DFT results

* orthorhombic VSi2 [Fddd, #70]: PBEsol+DMFT Sommerfeld constant 4.377 mJ/(mol K²) [experiment: VSi2 (P6222): Sommerfeld coefficient 6.06 mJ/(mol K²) (low-temperature specific heat)]
* tetragonal Co4Ga3Ge [P4/mmm, #123], +0.5% uniaxial strain along [110]: PBEsol+DMFT Sommerfeld constant 33.072 mJ/(mol K²)
* monoclinic Pt4NiCu5 [C2/m, #12]: PBEsol+DMFT Sommerfeld constant 30.68 mJ/(mol K²)
* rhombohedral Ti2PSe2 [R-3m, #166], 2D sheet, 1 layer: PBEsol+DMFT Sommerfeld constant 5.260 mJ/(mol K²)
* tetragonal Ba2NbO4(001) surface [I4/mmm, #139], 13.2 Å film: PBEsol+DMFT Sommerfeld constant 10.297 mJ/(mol K²)
* MgTi2Mo [P4/mmm]: PBEsol+DMFT Sommerfeld constant 10.052 mJ/(mol K²)
* cubic PtPdSi [F-43m, #216]: PBEsol+DMFT Sommerfeld constant 3.219 mJ/(mol K²)
* tetragonal Co2CuAl [P4/mmm, #123]: PBEsol+DMFT Sommerfeld constant 36.424 mJ/(mol K²)
* orthorhombic Ti6Co5Ir [Immm, #71]: PBEsol+DMFT Sommerfeld constant 62.28 mJ/(mol K²)
* rhombohedral PtNi3S6 [R3, #146]: PBEsol+DMFT Sommerfeld constant 12.34 mJ/(mol K²)
* ErTiGe [P4/nmm], (100) surface, 4.0 Å film: PBEsol+DMFT Sommerfeld constant 25.710 mJ/(mol K²)
* rhombohedral RhCo4 [R-3m, #166]: PBEsol+DMFT Sommerfeld constant 68.85 mJ/(mol K²)
* trigonal ScMoSnN [P-3m1, #164]: PBEsol+DMFT Sommerfeld constant 4.772 mJ/(mol K²)
* CrIr3 [Pm-3m], +0.75% biaxial strain in the (110) plane: PBEsol+DMFT Sommerfeld constant 18.412 mJ/(mol K²)
* orthorhombic PtNi [Pmmn, #59], +1% uniaxial strain along [001]: PBEsol+DMFT Sommerfeld constant 17.630 mJ/(mol K²) [experiment: unstrained Pt0.5Ni0.5 (alloy, disordered fcc, Fm-3m): Sommerfeld coefficient 12.81 mJ/(mol K²) (polycrystal, disordered, low-temperature specific heat)]
* tetragonal Ru6CoNi3 [P4mm, #99]: PBEsol+DMFT Sommerfeld constant 48.30 mJ/(mol K²)
* tetragonal Ru2Ir9Co [P4/mmm, #123], -1% biaxial strain in the (100) plane: PBEsol+DMFT Sommerfeld constant 27.68 mJ/(mol K²)
* monoclinic Ti3Pt5 [P2/m, #10]: PBEsol+DMFT Sommerfeld constant 31.008 mJ/(mol K²)
* orthorhombic VRu2 [Immm, #71]: PBEsol+DMFT Sommerfeld constant 12.363 mJ/(mol K²)
* tetragonal MnOsAl [P4/nmm, #129], +1% uniaxial strain along [100]: PBEsol+DMFT Sommerfeld constant 11.079 mJ/(mol K²)
* rhombohedral Ca2Co3Au [R-3m, #166], +2% biaxial strain in the (10-10) plane, other dimensions held: PBEsol+DMFT Sommerfeld constant 181.86 mJ/(mol K²)
* monoclinic NbP2 [C2/m, #12], +1.2% uniaxial strain along [010]: PBEsol+DMFT Sommerfeld constant 0.378 mJ/(mol K²)
* orthorhombic MnCo5Ga6 [Immm, #71]: PBEsol+DMFT Sommerfeld constant 41.99 mJ/(mol K²)
* tetragonal BaIrRhB2(100) surface [I-4m2, #119], 3.9 Å film: PBEsol+DMFT Sommerfeld constant 9.545 mJ/(mol K²)